DFT results

C9H10P2 (space group P21); HISS; theoretical Eg (direct): 4.609 eV
beta-bismuth ferrite, (100) slab, terminated by 2 O over Bi, from the bulk band edges; HSE06 hybrid DFT; surface EA: 3.46 eV
Ba2Sn3O8 (space group C2/m); r2SCAN meta-GGA; centre of the most intense infrared absorption band: 349 1/cm; IR intensity of the most intense mode: 1760 km/mol; combined IR intensity of all vibrational modes: 8005 km/mol; maximum polar-mode LO frequency ωLO: 634 1/cm
triclinic CuF₆Pt (space group #2); r2SCAN meta-GGA; convex hull distance ΔE_hull: 0.0 meV atom⁻¹; energy of cohesion: 3.51 eV/atom; D_calc: 6.38 g/cm³; spin-orbit-corrected formation energy per atom: -1.675 eV/atom
monoclinic BiLu₃O₃ (space group #12), holes in the valence band; r2SCAN+SOC (remark: The undoped crystal's own electrons and holes change the coefficient by 10 μV/K or more up to 10¹⁸ per cm³ at 300 K, up to 10¹⁹ at 600 K and up to 10²⁰ at 900 K, and the second set's often at heavier doping and lower temperature too. Those values hang on the gap, and on giving electrons and holes the same relaxation time. r2SCAN usually makes a gap too narrow. HSE06 gives these bands a gap of 0.48 eV); Seebeck coefficient at 600 K and a carrier concentration of 1e+18 cm⁻³: 272 μV K⁻¹; Seebeck coefficient at 600 K and a carrier concentration of 1e+19 cm⁻³: 275 μV K⁻¹; Seebeck coefficient at 600 K and a carrier concentration of 1e+20 cm⁻³: 202 μV K⁻¹; Seebeck coefficient at 600 K and a carrier concentration of 1e+21 cm⁻³: 52 μV K⁻¹
rhombohedral Ag₃F₃MoO₃ (space group #146), negative charge carriers (e⁻); HSE06+SOC; peak relaxation-time-normalized power factor at room temperature: 12 ×10¹⁰ W/(m K² s); peak relaxation-time-normalized power factor at 600 K: 22 ×10¹⁰ W/(m K² s); peak relaxation-time-normalized power factor at 900 K: 29 ×10¹⁰ W/(m K² s)
monoclinic Cu₂Li₂O₆Te (space group #12), temp. 300 K; r2SCAN meta-GGA; κL along a in a single 100 nm grain: 4.3 W/(m·K); intragrain lattice thermal conductivity along b for a grain size of 100 nm: 7.0 W/(m·K); κL ∥ c (within one 100 nm grain): 2.4 W/(m·K)
orthorhombic Al₂Pt₅Zn (space group #65), (311) slab; r2SCAN meta-GGA; surface energy per unit area: 1.93 J m⁻²
calciotantite (CaO₁₁Ta₄); r2SCAN meta-GGA (remark: signs depend on the cell's orientation); piezoelectric matrix element e14 (stress-charge form): -0.27 C m⁻²
orthorhombic lanthanum yttrium sulfide (LaYS₃) (space group #62); r2SCAN+rVV10; hole eff. mass (b direction): 0.31 m_0; mh* (∥ c): 1.6 m_0; mh* (∥ a): 1.8 m_0
orthorhombic sodium superoxide (NaO₂) (space group #61); r2SCAN shifted to the HSE06 gap; refractive index in the long-wavelength limit: 1.93; ε∞: 3.73; n(589 nm): 2.54; Δn (long-wavelength limit): 0.179; refractive-index anisotropy at 589 nm: 0.362; energy at which direct absorption first reaches 1 per micrometre: 2.39 eV
orthorhombic silicon ditelluride (SiTe₂) (space group #43), temperature: 900, bands: hse06, carriers: electrons, doping: 19; r2SCAN's bands fitted to HSE06's (with spin-orbit coupling); HSE06+SOC band gap of the bands used: 1.76 eV
trigonal CrO₆ScTe (space group #150), (101̄1) slab; r2SCAN meta-GGA (remark: may be polar); surface energy per unit area: 1.30 J m⁻²
Bi2Si3O9 (space group P63/m), electrons; HSE06+SOC; Seebeck coefficient at room temperature and a carrier concentration of 1e+18 cm⁻³: -548 μV K⁻¹; Seebeck coefficient at room temperature and a carrier concentration of 1e+19 cm⁻³: -352 μV K⁻¹; Seebeck coefficient at room temperature and a carrier concentration of 1e+20 cm⁻³: -167 μV K⁻¹; Seebeck coefficient at room temperature and a carrier concentration of 1e+21 cm⁻³: -55 μV K⁻¹
monoclinic Ti₄VZn (space group #12); r2SCAN meta-GGA; Fermi-level DOS projected onto Ti 3d orbitals (per eV per Ti atom): 0.70; Fermi-level DOS projected onto V 3d orbitals (per eV per V atom): 0.45; Fermi-level DOS projected onto Zn 3d orbitals (per eV per Zn atom): 0.016
amorphous In76Si24 oxide; r2SCAN meta-GGA (remark: a learned potential made the glass); total dielectric constant (electronic + ionic): 13.3
SrTi2Pt2 (space group I4/mmm); r2SCAN meta-GGA; imaginary part of the dielectric constant due to interband transitions at 3 eV: 7.1; imaginary part of the dielectric constant due to interband transitions at 5 eV: 13
orthorhombic As₂Mo₂P (space group #44), Imm2 atomic arrangement with 10% mixed pairs; MVS; average DOS within approximately ±0.4 eV of the Fermi level: 0.257 states/eV per atom
La2NiGa7 (space group P4mm); r2SCAN meta-GGA; Fermi-level DOS projected onto La 5d orbitals (per eV per La atom): 0.25; Fermi-level DOS projected onto La 4f orbitals (per eV per La atom): 0.075; Fermi-level DOS projected onto Ni 3d orbitals (per eV per Ni atom): 0.22; Fermi-level DOS projected onto Ga 4s orbitals (per eV per Ga atom): 0.035; Fermi-level DOS projected onto Ga 4p orbitals (per eV per Ga atom): 0.14
triclinic NiMn₃Cm₄O₁₂ (space group #2); r2SCAN+U; EFG Vzz (Ni): -2.59 ×10²¹ V/m²; asymmetry parameter η of the Ni EFG tensor: 0.96; magnitude of CQ(Ni): 10.1 MHz; position of the highest-frequency peak in the nickel NQR spectrum: 5.79 MHz
Ti2WNi (space group Fm-3m); DFT (PBEsol); formation enthalpy: -0.19 eV/atom
tetragonal AsInPd₅ (space group #123), (001) slab; r2SCAN meta-GGA; adsorption energy of the undissociated H₂S molecule with the r²SCAN meta-GGA: -0.51 eV
tetragonal Ba₃S₅Ti (space group #140), interstitial titanium; r2SCAN+rVV10 with HSE06 band edges (remark: further charges may be stable); triple donor level (+3/+2) above Ev: 0.77 eV; triple donor level (+3/+2) below Ec: 1.44 eV; double donor level (+2/+1) above Ev: 1.38 eV; double donor level (+2/+1) below Ec: 0.83 eV
Y5Zn4In (space group P4/mmm); r2SCAN meta-GGA; compression modulus: 65 GPa